At the DFT-r2SCAN level, monoclinic cobalt diarsenide shows a compression modulus of 142 GPa.